Simulation summary

Formula & Symmetry & Method & Result \\
\hline
CaC2-type yttrium dicarbide & - & PET-MAD-S 1.6 (machine-learned potential) & conventional cell volume 84.04 Å³; number of formula units Z 2 \\
orthorhombic AsBrZn2 & Pna21 & r²SCAN+rVV10 & unit-cell volume (Z = 4) 391.7 Å³ \\